formula; space group; theory; result
Sr2AuSb; #123; LDA; "unit cell volume 112.7 Å³; number of formula units Z 1"
BaMn2Co4Ge2; #123; r2SCAN; "unit cell volume 150.5 Å³; number of atoms in the cell 9; volume per atom 16.72 Å³"